## SrAm2Se4 in I-42d
r²SCAN+rVV10 results
bare plasma frequency ωpl: 0.87 eV
vF,rms: 1.09 ×10⁵ m/s
bulk resistivity × electron mean free path: 80.6 ×10⁻¹⁶ Ω m²
ωp,min: 0.74 eV
largest principal plasma frequency: 0.93 eV
figure of merit ρλ along the optimal transport axis: 72.7 ×10⁻¹⁶ Ω m²

## TaPt8 in I4/mmm
EAM (force field) results
lowest zone-center optical phonon frequency (negative if imaginary): 76.49 cm⁻¹

## ZrNbCo4 in F-43m
DFT-r2SCAN results
largest local moment: 1.50 μB
spontaneous magnetization: 0.77 T
Fermi-level spin polarization magnitude: 39 %
min(E_non-FM) − EFM: 22 meV per magnetic atom

## Zn2SnO4 in Cmmm, (310) surface, ending in half a plane of O over Zn, half a plane of O and Sn, from the bulk band edges
DFT-r2SCAN results
valence band maximum below the vacuum level: 7.84 eV
expt.: Zn2SnO4 (Fd-3m): surface ionisation energy 7.94 eV

## BaLa2In2S7 in Pbam
r²SCAN + spin-orbit coupling results
intrinsic Seebeck coefficient along the a axis at 900 K: -381 uV/K
intrinsic Seebeck coefficient along the b axis at 900 K: -959 uV/K
undoped c-axis Seebeck coefficient at 900 K: -882 uV/K

## Fe2RhGe in F-43m
phonons alone in PBEsol, with the spins held in order, at 300 K results
phonon-limited electron mean free path at 300 K: 9.9 nm
phonon-limited electrical resistivity at 300 K: 18.54 μΩ-cm

## Rb2Cu2Mo3O12 in C2/c
r²SCAN+U results
average Bader volume of Rb: 27.8 Å³
average Bader volume of Cu: 9.9 Å³
average Bader volume of Mo: 10.9 Å³
average Bader volume of O: 17.4 Å³

## Y6AlS4 in Cmcm
DFT-r2SCAN results
bare plasma frequency ωpl: 2.28 eV
vF,rms: 3.13 ×10⁵ m/s
bulk resistivity × electron mean free path: 32.7 ×10⁻¹⁶ Ω m²
ωp,min: 1.69 eV
largest principal plasma frequency: 2.62 eV
figure of merit ρλ along the optimal transport axis: 26.2 ×10⁻¹⁶ Ω m²

## ScNiPdIn in F-43m
DFT-r2SCAN results
imaginary part of the dielectric constant due to interband transitions at 3 eV: 9.4
imaginary part of the dielectric constant due to interband transitions at 5 eV: 4.7

## Pr8CoV3O16(AsO4)4 in I-4
DFT-r2SCAN results
atomic volume: 13.0 Å^3/atom

## V3Te in Pm-3n
DFT-r2SCAN results
elongation of the Wulff polyhedron: 1
equilibrium crystal shape (ECS) flatness: 1
Wulff area fraction of the main facet family: 47 %
⟨γ⟩_Wulff: 1.80 J/m²
formation energy E_f of 5 nm NPs: 0.014 eV per atom
ECS sphericity: 0.97

## Cu2CrSe4 in P-42m
r²SCAN+rVV10 and r²SCAN results
remark: signs depend on the cell's orientation
piezoelectric stress coefficient e14: 0.09 C m⁻²
piezoelectric stress coefficient e36: 0.23 C m⁻²

## Ca5Ag4Zn in P4/mmm, (110) surface, ending in Ca5Ag4Zn over Ca5Ag4Zn
DFT-r2SCAN results
Δz of surface Ag (positive away from the slab center): -0.31 Å
Δz of surface Zn (positive away from the slab center): -0.22 Å
Δz of surface Ca (positive away from the slab center): 0.10 Å

## Ba2Ge in Pnma
DFT-HSE06 results
calculated Eg^dir: 0.31 eV
calculated E_gap with SO coupling: 0.32 eV
calculated lowest direct bandgap including spin-orbit interaction: 0.32 eV

## HfAuIn in F-43m, conduction-band electrons
HSE06 + spin-orbit coupling results
Seebeck coefficient α for a doping density of 1e+18/cm³ at 900 K: -208 uV/K
Seebeck coefficient α for a doping density of 1e+19/cm³ at 900 K: -307 uV/K
Seebeck coefficient α for a doping density of 1e+20/cm³ at 900 K: -242 uV/K
Seebeck coefficient α for a doping density of 1e+21/cm³ at 900 K: -91 uV/K

## non-crystalline TeO2, vanadium on the Te site
DFT-HSE06 results
remark: this method missed its lab check; a learned potential made the glass; only 2 of 6 sites gave a value
σ[ε_vert(-2→-1) − E_VBM] over sites: 0.03 eV